DFT results

trigonal strontium iron iridium oxide (Sr3Fe2IrO9) (P-3m1) by r2SCAN+U → 3d-projected electron count per Fe site in the occupied bands 5.7, iron 3d band centre (filled states only, valence band top at zero) -5.26 eV, 5d-projected electron count per Ir site in the occupied bands 6.0, iridium 5d band centre (filled states only, valence band top at zero) -5.08 eV, 2p-projected electron count per O site in the occupied bands 5.1, oxygen 2p band centre (filled states only, valence band top at zero) -2.63 eV
2H-indium arsenide, -0.8% uniaxial strain along [0001] by vdW-DF2 → softest optical mode frequency at q = 0 (negative if unstable) 36.93 cm-1